First-principles data

RbSrVF6 (Imma) / r²SCAN+U / quadrupole coupling size (Sr) 56.9 MHz / highest NQR line (Sr) 8.94 MHz / field gradient Vzz (V) -5.89 ×10²¹ V/m² / field gradient's asymmetry (V) 0.09 / quadrupole coupling size (V) 7.40 MHz / highest NQR line (V) 1.59 MHz
BaCuPdSi (R3m) / DFT (r2SCAN) / quadrupole coupling size (Pd) 184 MHz / highest NQR line (Pd) 55.1 MHz / field gradient Vzz (Cu) 7.33 ×10²¹ V/m² / field gradient's asymmetry (Cu) 0.00 / quadrupole coupling size (Cu) 39.0 MHz / highest NQR line (Cu) 19.5 MHz